DFT results

compound; symmetry; functional; nb(589 nm); RI (589 nm, ⊥ bc plane); RI at 589 nm (along c)
Ca2SiS4; P21/m, no. 11; r²SCAN shifted to the HSE06 gap; 2.24; 2.27; 2.28